crystal	symmetry	functional	result
tetragonal MnPt6Ge	P4/mmm, #123	r²SCAN	quadrupole coupling size (Ge) 0.638 MHz; highest NQR line (Ge) 0.106 MHz
tetragonal BaPdIn5	P4/mmm, #123	r²SCAN	formation energy -0.4 eV per atom
GeBiTe2Se	C2	r2SCAN+D3(BJ)	shortest distance from Ge to its first shell of neighbours 2.379 Å; longest distance from Ge to its first shell of neighbours 2.590 Å
monoclinic LiB5O7(OH)2	P21/c, #14	HSE	calculated band gap 8.0 eV